r²SCAN with HSE06 band edges run on wurtz-kesterite Ag2ZnSiS4, V(S) defect, 2a (0.82, 0.34, 0.72) (remark: further charges may be stable) finished: spectral width of the emission at T = 300 K (e⁻ capture, initial q = +2) = 0.42 eV
r²SCAN+U run on NiPdV2O8 in P-3m1 finished: electron effective mass in the ab plane = 5.2 m_e, electron effective mass m_e* along the c direction = 9.5 m_e